Simulation summary

Formula; Symmetry; System; Method; Result
ScVGe (scandium vanadium germanide); I4/mmm; double counting: fixed, bands: pbesol, kelvin: 600; PBEsol+DMFT at 600 K with a fixed double counting, paramagnetic; "paramagnetic DMFT band gap 0.0 eV; mass enhancement m*/m from DFT+DMFT 1.35; γ per formula unit (DMFT) 14.1 mJ/(mol K²); largest PM-state long-lived site magnetic moment along one axis calculated with DMFT 0.65 μ_B; largest single-axis instantaneous local moment from dynamical mean-field theory 2.02 μ_B"
ferroelectric tin hexathiohypodiphosphate; -; free holes; r2SCAN + SOC; "Seebeck coefficient α for a doping density of 1e+18/cm³ at 900 K 751 μV/K; Seebeck coefficient α for a doping density of 1e+19/cm³ at 900 K 553 μV/K; Seebeck coefficient α for a doping density of 1e+20/cm³ at 900 K 355 μV/K; Seebeck coefficient α for a doping density of 1e+21/cm³ at 900 K 156 μV/K"
TaMo2 intermetallic; I4/mmm; -; r²SCAN; magnetic moment 0.00 μB per atom
InGa4P2As3; Imm2; -; GLLB-SC; hole effective mass m_h* harmonically averaged over directions 0.344 m_e
silicon monotelluride; Imma; in the unit cell of SiSe; LDA; "mean density of states in a window of roughly ±0.2 eV centred on E_F 0.288 states/eV per atom; Fermi velocity averaged over the Fermi surface 4.761 10⁵ m/s"
Sc6RhAs2; P-62m; (10-10) surface, 19.0 Å film; rev-vdW-DF2; calculated band-gap energy 0.00 eV
YZrPSe; R3m; -; r²SCAN; "principal component of the electric field gradient at the yttrium site -0.68 ×10²¹ V/m²; Y-site field-gradient asymmetry parameter 0.00; principal component of the electric field gradient at the zirconium site -0.18 ×10²¹ V/m²; Zr-site field-gradient asymmetry parameter 0.00; size of the Zr NMR quadrupolar coupling C_Q 0.775 MHz; maximum zirconium nuclear quadrupole resonance (NQR) frequency 0.233 MHz"
Ba2Ir3O10 (barium iridium oxide); C2/m; -; r²SCAN; "⟨q_Bader⟩(Ba) 1.66 e; ⟨q_Bader⟩(Ir) 2.11 e; ⟨q_Bader⟩(O) -0.97 e"
CaLa2Rh4As3 (calcium lanthanum rhodium arsenide); P-4m2; -; r²SCAN; B_0 107 GPa
MgInGaS4 (magnesium indium gallium sulfide); Imma; -; r²SCAN; "size of the In NMR quadrupolar coupling C_Q 40.6 MHz; maximum indium nuclear quadrupole resonance (NQR) frequency 6.52 MHz; principal component of the electric field gradient at the gallium site -2.50 ×10²¹ V/m²; Ga-site field-gradient asymmetry parameter 0.85; size of the Ga NMR quadrupolar coupling C_Q 10.3 MHz; maximum gallium nuclear quadrupole resonance (NQR) frequency 5.75 MHz"
Ba3SrBi2S (barium strontium bismuth sulfide); Immm; -; r2SCAN+rVV10; volume per atom 42.0 Å³ per atom
Sc2Pt4GaSi; Amm2; -; r²SCAN; "unscreened plasma energy of the conduction electrons 3.65 eV; lowest principal unscreened plasma frequency 2.53 eV; lowest plasmon frequency 13.85 eV; α_s (opaque sample) 50 %; T_lum (film thickness 10 nm) 23 %; energy width ΔE of the hyperbolic window 0.00 eV"